DFT results

DFT (PBE) run on Hg5Cd2Se2I10 in Amm2 finished: total spin moment per formula unit = 0.00 μB
DFT (PBEsol) run on MnCo2Sn in Fm-3m finished: total spin moment per formula unit = 5.02 μB
HSE06 hybrid DFT run on monoclinic Ti₂BiKO₆ in C2/m, no. 12 finished: total spin moment per formula unit = 0.00 μB
r2SCAN meta-GGA run on orthorhombic MoNbTa in Fmm2, no. 42 finished: total spin moment per formula unit = 0.00 μB
DFT (PBE) run on tetragonal AlMnPt₂ in I4/mmm, no. 139 finished: total spin moment per formula unit = 0.00 μB
r²SCAN+rVV10 run on monoclinic HgCuO₂ in C2/m, no. 12 finished: total spin moment per formula unit = 0.00 μB
r2SCAN meta-GGA run on monoclinic Fe₄Li₃SbO₈ in C2/m, no. 12 finished: total spin moment per formula unit = 0.00 μB
DFT-LDA run on tetragonal PuSe₂ in P4/nmm, no. 129 finished: total spin moment per formula unit = 4.91 μB
DFT (PBE) run on orthorhombic CrTi₂N₃ in Immm, no. 71 finished: total spin moment per formula unit = 1.85 μB
r2SCAN meta-GGA run on tetragonal Fe₄TbGe₂ in P4₂/mnm, no. 136 (remark: 4f moments left out) finished: total spin moment per formula unit = 9.90 μB
r²SCAN+U run on monoclinic Ti₂Ca₃O₆ in C2/m, no. 12 finished: total spin moment per formula unit = 0.00 μB
r2SCAN meta-GGA run on orthorhombic TiBN₂ in Pca2₁, no. 29 finished: total spin moment per formula unit = 0.00 μB
r2SCAN meta-GGA run on monoclinic Ti₂Nd₂O₅Se₂ in C2/m, no. 12 (remark: 4f moments left out) finished: total spin moment per formula unit = 0.00 μB
DFT (PBE) run on orthorhombic CoMnP₂ in Pmn2₁, no. 31 finished: total spin moment per formula unit = 0.00 μB
DFT (PBE) run on rhombohedral Si₃N₄ in R3c, no. 161 finished: total spin moment per formula unit = 0.00 μB
HSE06 hybrid DFT run on tetragonal ZnFeMn₂ in P4/mmm, no. 123 (remark: doubtful: it relaxed to a cell whose proportions differ from the given one's by over 8%) finished: total spin moment per formula unit = 10.80 μB
HSEsol run on rhombohedral AgSbSe₂ in R3̄m, no. 166 finished: total spin moment per formula unit = 0.00 μB
DFT (PBEsol) run on BaMn3As3 in P63/m (remark: other calculations of this phase find no net moment) finished: total spin moment per formula unit = 1.20 μB
r2SCAN meta-GGA run on rhombohedral Al₂Ti₅CN₂ in R3m, no. 160 finished: total spin moment per formula unit = 0.00 μB
HSE06+D3 run on trigonal Pt₂La₄I₃ in P3̄m1, no. 164 finished: total spin moment per formula unit = 0.00 μB
r2SCAN meta-GGA run on Cs5GeAs3 in Pnma finished: total spin moment per formula unit = 0.00 μB
r2SCAN meta-GGA run on hexagonal W₃UB₆ in P6̄m2, no. 187 (remark: the magnetic order is undecided) finished: total spin moment per formula unit = 1.31 μB
optB86b-vdW run on rhombohedral Ta₂MnF₁₂ in R3̄, no. 148 (remark: the magnetic order is undecided) finished: total spin moment per formula unit = 5.00 μB
r2SCAN meta-GGA run on cubic ZrO in Pm3̄m, no. 221 finished: total spin moment per formula unit = 0.00 μB
r2SCAN meta-GGA run on tetragonal In₈Mn₄La in I4/mmm, no. 139 (remark: another spin order may be lower) finished: total spin moment per formula unit = 13.89 μB
LDA+U+SOC run on NdOI in P4/nmm (remark: other calculations of this phase find no net moment) finished: total spin moment per formula unit = 2.92 μB
r2SCAN meta-GGA run on hexagonal Pt₃Pd₂Sm in P6/mmm, no. 191 (remark: 4f moments left out) finished: total spin moment per formula unit = 0.00 μB
r²SCAN+rVV10 run on tetragonal Fe₂Ca₃O₅Br₂ in I4/mmm, no. 139 finished: total spin moment per formula unit = 0.00 μB
r²SCAN+rVV10 run on orthorhombic Mg₂₂Li₂N₇F₂₅ in Pmm2, no. 25 finished: total spin moment per formula unit = 0.00 μB
DFT (PBE) run on Fe3SnC in Pm-3m finished: total spin moment per formula unit = 0.00 μB
r2SCAN meta-GGA run on Au4Pb in I4/m finished: total spin moment per formula unit = 0.00 μB
r²SCAN+U run on monoclinic IrFeCa₂O₆ in P2₁/c, no. 14 finished: total spin moment per formula unit = 0.00 μB